First-principles data

compound  theory  remark  result
Ir(111) on top of litharge-type PbO(001)  r2SCAN+rVV10  this method failed a lab check: a work of adhesion's change between two substrates  work of separation 1.07 J/m²; work of adhesion (at most twice the metal's surface energy) 1.07 J/m²; contact angle 129 degrees
antifluorite Li2O(111) on a cubic CeO2(111) substrate  r2SCAN+rVV10  -  work of separation 0.491 J/m²; shortest distance across 2.05 Å; interface dipole -0.582 eV
trigonal MgBr2(0001) on a monoclinic ZrSe3(001) substrate  r2SCAN+rVV10  -  work of separation 0.215 J/m²; shortest distance across 3.67 Å; interface dipole -0.0343 eV
rhombohedral BaGeF6(01-12) on a monoclinic MgWO4(110) substrate  r2SCAN+rVV10  -  work of separation 1.32 J/m²; shortest distance across 2.03 Å; interface dipole -1.04 eV
P21/c La2SiO5(010) on F-43m BP(110)  r2SCAN+rVV10  -  work of separation 0.70 J/m²; shortest distance across 1.42 Å; interface dipole -1.78 eV
tetragonal ZrSiSe(001) on a hexagonal YCuO2(10-10) substrate  r2SCAN+rVV10  this method failed a lab check: work of separation  work of separation 0.961 J/m²
α-Al(100) on a tetragonal BaSrTi2O6(110) [perovskite (100)] substrate  r2SCAN+rVV10  this method failed a lab check: work of separation  work of separation 1.75 J/m²
Sn(100) on Ta3N5(110) (pseudobrookite structure)  r2SCAN+rVV10  this method failed its lab check  work of separation 0.98 J/m²; work of adhesion (at most twice the metal's surface energy) 0.98 J/m²; contact angle 50 degrees
hexagonal Hf2S(0001) on a rhombohedral In5Cl9(10-11) substrate  r2SCAN+rVV10  this method failed a lab check: work of separation  work of separation 2.00 J/m²
cubic GaAs(110) on a cubic MgAl2O4(110) substrate  r2SCAN+rVV10  -  work of separation 1.13 J/m²; shortest distance across 1.94 Å; interface dipole 1.25 eV
tetragonal SnO2(100) on a cubic ScN(100) substrate  r2SCAN+rVV10  -  work of separation 1.51 J/m²; shortest distance across 2.05 Å; interface dipole 2.50 eV
cubic RuAl(100) on a tetragonal CuBSe2(110) substrate  r2SCAN+rVV10  this method failed a lab check: work of separation  work of separation 3.59 J/m²
Pt3Sn(111) on LiNbO3(11−20) (lithium niobate structure)  r2SCAN+rVV10  this method failed a lab check: a work of adhesion's change between two substrates  work of separation 0.99 J/m²; work of adhesion (at most twice the metal's surface energy) 0.99 J/m²; contact angle 115 degrees
orthorhombic BaTiO3(010) on a tetragonal CuGaSe2(110) substrate  r2SCAN+rVV10  -  work of separation 1.06 J/m²; shortest distance across 1.89 Å; interface dipole -1.48 eV
hexagonal AuSn(10-11) on a hexagonal Ru(0001) substrate, fit 4  r2SCAN+rVV10  -  work of separation 3.07 J/m²; shortest distance across 2.59 Å; contact potential -0.725 eV
Pnma ScAlO3(100) on Amm2 BaTiO3(010)  r2SCAN+rVV10  -  work of separation 1.65 J/m²; shortest distance across 1.89 Å; interface dipole 0.55 eV
zinc-blende ZnTe(110) on a perovskite LaLuO3(001) substrate  r2SCAN+rVV10  -  work of separation 1.22 J/m²; shortest distance across 1.95 Å; interface dipole 1.29 eV
orthorhombic P(010) on a cubic SrCl2(111) substrate  r2SCAN+rVV10  -  work of separation 0.234 J/m²; shortest distance across 3.23 Å; interface dipole 0.0604 eV
tetragonal Sn(100) on a C-type Gd2O3(110) substrate  r2SCAN+rVV10  this method failed a lab check: work of separation  work of separation 0.88 J/m²
cubic ZrN(100) on a hexagonal WC(10-10) substrate  r2SCAN+rVV10  -  work of separation 3.22 J/m²; shortest distance across 2.23 Å; contact potential -3.30 eV
hexagonal Pd2Si(10-10) on a hexagonal SrCuAs(10-10) substrate  r2SCAN+rVV10  this method failed a lab check: work of separation  work of separation 1.87 J/m²
Al(111) on top of X2 oxyorthosilicate-type Y2SiO5(001)  r2SCAN+rVV10  this method failed its lab check  work of separation 1.04 J/m²; work of adhesion (at most twice the metal's surface energy) 1.04 J/m²; contact angle 90 degrees
cubic Rb2PbCl6(110) on a cubic GaAs(110) substrate  r2SCAN+rVV10  -  work of separation 0.860 J/m²; shortest distance across 2.24 Å; interface dipole 0.818 eV
CsCl-type PrCd(110) on a CsCl-type NdCd(110) substrate  r2SCAN+rVV10  -  work of separation 2.02 J/m²; shortest distance across 3.34 Å; contact potential -0.0341 eV
cubic CaF2(111) on a rhombohedral RbHoO2(0001) substrate, fit 2  r2SCAN+rVV10  -  work of separation 0.129 J/m²; shortest distance across 3.18 Å; interface dipole 0.191 eV
hexagonal MoSe2(0001) on an α-SeO2(100) substrate  r2SCAN+rVV10  -  work of separation 0.165 J/m²; shortest distance across 2.93 Å; interface dipole 0.147 eV
body-centered tetragonal In(001) on a C49 ZrSi2(010) substrate  r2SCAN+rVV10  -  work of separation 2.09 J/m²; shortest distance across 2.71 Å
F-43m GaP(110) on Pnma PrScO3(100)  r2SCAN+rVV10  -  work of separation 1.51 J/m²; shortest distance across 1.91 Å; interface dipole 1.46 eV
trigonal Ti2O(01-11) on a cubic CoSi2(110) substrate  r2SCAN+rVV10  -  work of separation 3.46 J/m²; shortest distance across 2.34 Å; contact potential -1.43 eV
wurtz-stannite Cu2CdSiSe4(010) on a rhombohedral CaUO4(01-12) substrate  r2SCAN+rVV10  -  work of separation 0.665 J/m²; shortest distance across 1.95 Å; interface dipole 0.366 eV
hexagonal MgB2(10-11) on a tetragonal TaO2(110) substrate  r2SCAN+rVV10  -  work of separation 1.85 J/m²; shortest distance across 1.48 Å; contact potential 0.164 eV
cubic ScAs(100) on a cubic ZrN(100) substrate  r2SCAN+rVV10  -  work of separation 1.24 J/m²; shortest distance across 2.58 Å; contact potential 2.15 eV